First-principles data

Task: estimate the r²SCAN result for MgCdSnF6 in P312.
Answer: E_above_hull 91 meV atom⁻¹, cohesive energy per atom 4.08 eV atom⁻¹, mass density 4.60 g/cm³ and E_form (SOC) -2.816 eV atom⁻¹

Task: estimate the r²SCAN result for La3RuAl3Sn2 in P-62m.
Answer: Sn-site Vzz -18.3 ×10²¹ V/m² and electric field gradient asymmetry η at the tin nucleus 0.00

Task: estimate the diffusion Monte Carlo on cohesion (with LDA's fixed nodes, against r2SCAN) result for orthorhombic beryllium silicon nitride.
Answer: DMC correction to E_coh -0.05 eV atom⁻¹

Q: What does MACE-MPA-0 (machine-learned potential) give for VNiAs in P-62m?
A: The bulk modulus K is 167 GPa.